We ran HSE06 on Sb at a substitutional site complexed with S at a substitutional site in Si and found that its pairing energy ((S_{Si}-Sb_{Si})⁺ formed from S_{Si}⁰ + Sb_{Si}⁺, energy cost of separating the pair) is 1.03 eV and its pairing energy ((S_{Si}-Sb_{Si})⁰ formed from S_{Si}⁰ + Sb_{Si}⁺ + e⁻, energy cost of separating the pair) is 1.12 eV.

When Al on Zn's site next to N on Te's site in ZnTe in F-43m is calculated with r2SCAN, the pairing energy ((Al_{Zn}-N_{Te})⁰ formed from Al_{Zn}⁺ + N_{Te}⁻, energy cost of separating the pair) is 0.87 eV.

When an O interstitial complexed with a W-on-Hf substitution in monoclinic HfO₂ is calculated with HSE06 (remark: W_Hf–O_i(+2) is lower with its parts further apart), the pairing energy ((W_{Hf}-Oᵢ)²⁺ formed from W_{Hf}²⁺ + Oᵢ⁰, energy cost of separating the pair) is -0.24 eV.

We ran HSE06 on Zn on Ga's site next to a vacancy of P in zinc-blende GaP in F-43m (remark: v_P(-3) can rearrange into a lower defect; v_P can rearrange into a lower defect; a lower state of v_P(-3) may be missing) and found that its pairing energy (Fermi energy at the conduction band edge, energy cost of separating the pair) is -0.40 eV.

When a S-on-O substitution complexed with a Na-on-Zn substitution in ZnO is calculated with HSE06 (remark: Na_Zn–S_O(+5) can rearrange into a lower defect; the host may rearrange around Na_Zn–S_O(+5); Na_Zn–S_O(+5) may not be converged; a level of Na_Zn may be missing; the host may rearrange around S_O(+2)), the pairing energy (Fermi energy at the valence band edge, energy cost of separating the pair) is 4.34 eV.

We ran HSE06 on a S-on-N substitution complexed with a B-on-Al substitution in AlN and found that its pairing energy (Fermi energy at the valence band edge, energy cost of separating the pair) is 0.56 eV, its pairing energy (Fermi energy at mid-gap, energy cost of separating the pair) is 1.10 eV, its pairing energy (Fermi energy at the conduction band edge, energy cost of separating the pair) is 1.74 eV and its pairing energy (neutral defects, energy cost of separating the pair) is 1.24 eV.

When Si on Ga's site next to Zn on Ga's site in InGaZnO4 in P2/m (an ordered alloy) is calculated with HSE06, the pairing energy ((Si_{Ga}-Zn_{Ga})⁺ formed from Si_{Ga}⁺ + Zn_{Ga}⁰, energy cost of separating the pair) is 0.25 eV and the pairing energy ((Si_{Ga}-Zn_{Ga})⁰ formed from Si_{Ga}⁺ + Zn_{Ga}⁻, energy cost of separating the pair) is 0.57 eV.

When H in an interstitial position complexed with a Si-on-Ge substitution in alpha-quartz GeO₂ is calculated with HSE06 (remark: the host may rearrange around Si_Ge–H_i(-1); the host may rearrange around H_i(-1)), the pairing energy ((Si_{Ge}-Hᵢ)⁻ formed from Si_{Ge}⁰ + Hᵢ⁻, energy cost of separating the pair) is 0.00 eV.

We ran HSE06 on an O-site vacancy complexed with an Y-on-La substitution in hexagonal La₂O₃ in P3̄m1, #164 (remark: a level of Y_La(-1) may be missing) and found that its pairing energy (Fermi energy at the conduction band edge, energy cost of separating the pair) is -0.12 eV.

When a Zn-on-Al substitution complexed with a Hf-on-Al substitution in sapphire (Al₂O₃) is calculated with HSE06, the pairing energy ((Hf_{Al}-Zn_{Al})²⁺ formed from Hf_{Al}⁺ + Zn_{Al}⁺, energy cost of separating the pair) is -0.21 eV, the pairing energy ((Hf_{Al}-Zn_{Al})⁺ formed from Hf_{Al}⁺ + Zn_{Al}⁰, energy cost of separating the pair) is 0.14 eV, the pairing energy ((Hf_{Al}-Zn_{Al})⁰ formed from Hf_{Al}⁺ + Zn_{Al}⁻, energy cost of separating the pair) is 0.77 eV and the pairing energy ((Hf_{Al}-Zn_{Al})⁻ formed from Hf_{Al}⁰ + Zn_{Al}⁻, energy cost of separating the pair) is 0.21 eV.

When an Y-on-Zr substitution complexed with a Ti-on-Zr substitution in m-ZrO₂ is calculated with HSE06, the pairing energy ((Ti_{Zr}-Y_{Zr})⁰ formed from Ti_{Zr}⁰ + Y_{Zr}⁰, energy cost of separating the pair) is 0.43 eV, the pairing energy ((Ti_{Zr}-Y_{Zr})⁻ formed from Ti_{Zr}⁰ + Y_{Zr}⁻, energy cost of separating the pair) is 0.19 eV and the pairing energy ((Ti_{Zr}-Y_{Zr})²⁻ formed from Ti_{Zr}⁻ + Y_{Zr}⁻, energy cost of separating the pair) is -0.11 eV.

When As on C's site next to B on C's site in C in Fd-3m is calculated with HSE06, the pairing energy (Fermi energy at the valence band edge, energy cost of separating the pair) is 0.97 eV, the pairing energy (Fermi energy at mid-gap, energy cost of separating the pair) is 0.97 eV, the pairing energy (Fermi energy at the conduction band edge, energy cost of separating the pair) is 0.76 eV and the pairing energy (neutral defects, energy cost of separating the pair) is 6.06 eV.

When F on O's site next to Sr on Hf's site in HfZrO4 in Pc (an ordered alloy) is calculated with PBE0 (remark: the host may rearrange around F_O–Sr_Hf(+1)), the pairing energy ((F_{O}-Sr_{Hf})⁺ formed from F_{O}⁺ + Sr_{Hf}⁰, energy cost of separating the pair) is 0.51 eV.

We ran HSE06 on a C-on-O substitution complexed with an Al-on-In substitution in bixbyite In₂O₃ in Ia3̄, #206 (remark: Al_In–C_O(+6) may not be converged; C_O(+6) may not be converged) and found that its pairing energy (Fermi level at the host's own trapped hole's level, energy cost of separating the pair) is 0.97 eV and its pairing energy (Fermi energy at mid-gap, energy cost of separating the pair) is 1.26 eV.

We ran HSE06 on a N-on-S substitution complexed with a F-on-S substitution in molybdenite (MoS₂) in P6₃/mmc, #194 and found that its pairing energy ((F_{S}-N_{S})⁰ formed from F_{S}⁺ + N_{S}⁻, energy cost of separating the pair) is 1.03 eV and its pairing energy ((F_{S}-N_{S})⁻ formed from F_{S}⁰ + N_{S}⁻, energy cost of separating the pair) is 0.47 eV.

We ran HSE06 on a N-on-O substitution complexed with a Be-on-Ga substitution in β-Ga₂O₃ in C2/m, #12 (remark: Be_Ga–N_O(+4) has rearranged away from the named sites; Be_Ga–N_O(+4) may not be converged; the host may rearrange around Be_Ga–N_O(+4)) and found that its pairing energy ((Be_{Ga}-N_{O})⁴⁺ formed from Be_{Ga}⁰ + N_{O}⁴⁺, energy cost of separating the pair) is 2.36 eV.

We ran HSE06 on an In-site vacancy complexed with a Si-on-Ga substitution in CuAu-I ordered InGaAs₂ in P4̄m2, #115 (long-range-ordered alloy) (remark: Si_Ga–v_In can rearrange into a lower defect; v_In can rearrange into a lower defect) and found that its pairing energy (Fermi energy at the valence band edge, energy cost of separating the pair) is 0.36 eV and its pairing energy (neutral defects, energy cost of separating the pair) is 0.99 eV.

When a Si-on-Ga substitution complexed with an Al-on-Ga substitution in GaN is calculated with HSE06, the pairing energy (Fermi energy at the valence band edge, energy cost of separating the pair) is -0.02 eV, the pairing energy (Fermi energy at mid-gap, energy cost of separating the pair) is -0.02 eV, the pairing energy (Fermi energy at the conduction band edge, energy cost of separating the pair) is -0.02 eV and the pairing energy (neutral defects, energy cost of separating the pair) is -0.02 eV.

When a Nb-on-W substitution complexed with a Cl-on-S substitution in tungstenite (WS₂) in P6₃/mmc, #194 is calculated with HSE06, the pairing energy (Fermi energy at the valence band edge, energy cost of separating the pair) is 0.81 eV, the pairing energy (Fermi energy at mid-gap, energy cost of separating the pair) is 0.81 eV, the pairing energy (Fermi energy at the conduction band edge, energy cost of separating the pair) is 0.42 eV and the pairing energy (neutral defects, energy cost of separating the pair) is 1.93 eV.

When a boron–arsenic divacancy in cubic BAs is calculated with r2SCAN (remark: v_As–v_B can rearrange into a lower defect; v_As(+1) can rearrange into a lower defect), the pairing energy ((V_{As}-V_{B})⁺ formed from V_{As}⁺ + V_{B}⁰, energy cost of separating the pair) is 1.79 eV and the pairing energy ((V_{As}-V_{B})⁰ formed from V_{As}⁺ + V_{B}⁻, energy cost of separating the pair) is 2.35 eV.

When H in an interstitial position complexed with a Ca-site vacancy in cubic CaF₂ is calculated with HSE06 (remark: the host may rearrange around v_Ca–H_i(+1); the host may rearrange around v_Ca(+1); a lower state of v_Ca(+1) may be missing), the pairing energy (Fermi level at the host's own trapped hole's level, energy cost of separating the pair) is 0.63 eV.

We ran HSE06 on a cadmium divacancy in CdTe (remark: v_Cd–v_Cd(0) can rearrange into a lower defect; the host may rearrange around v_Cd–v_Cd(0); v_Cd–v_Cd can rearrange into a lower defect) and found that its pairing energy ((V_{Cd}-V_{Cd})⁰ formed from V_{Cd}⁰ + V_{Cd}⁰, energy cost of separating the pair) is 1.07 eV.

We ran HSE06 on an O-site vacancy complexed with an As-on-Si substitution in α-quartz SiO₂ (remark: the host may rearrange around As_Si–v_O(+1)) and found that its pairing energy (Fermi energy at mid-gap, energy cost of separating the pair) is 2.75 eV.

We ran HSE06 on Ga on As's site next to Si on As's site in zinc-blende GaAs in F-43m and found that its pairing energy (Fermi energy at the valence band edge, energy cost of separating the pair) is 0.49 eV, its pairing energy (Fermi energy at mid-gap, energy cost of separating the pair) is 0.05 eV, its pairing energy (Fermi energy at the conduction band edge, energy cost of separating the pair) is -0.55 eV and its pairing energy (neutral defects, energy cost of separating the pair) is 0.60 eV.

We ran HSE06 on Nb on Ti's site next to a vacancy of Ti in anatase TiO2 in I41/amd (remark: the host may rearrange around Nb_Ti–v_Ti(+1); the host may rearrange around v_Ti(0)) and found that its pairing energy ((Nb_{Ti}-V_{Ti})⁺ formed from Nb_{Ti}⁺ + V_{Ti}⁰, energy cost of separating the pair) is 0.35 eV.

When Al on Y's site next to Si on Y's site in cubic Y2O3 in Ia-3 is calculated with PBE0 (remark: the host may rearrange around Al_Y–Si_Y(+3)), the pairing energy ((Al_{Y}-Si_{Y})³⁺ formed from Al_{Y}⁺ + Si_{Y}²⁺, energy cost of separating the pair) is 0.69 eV.

When Sn at a substitutional site complexed with In at a substitutional site in Ge is calculated with r2SCAN, the pairing energy ((In_{Ge}-Sn_{Ge})⁻ formed from In_{Ge}⁻ + Sn_{Ge}⁰, energy cost of separating the pair) is -0.17 eV.

We ran HSE06 on a Si-site vacancy complexed with a Sb-on-Si substitution in zinc-blende SiGe (long-range-ordered alloy) (remark: Sb_Si–v_Si(-1) can rearrange into a lower defect; Sb_Si–v_Si can rearrange into a lower defect) and found that its pairing energy (Fermi energy at mid-gap, energy cost of separating the pair) is 0.53 eV.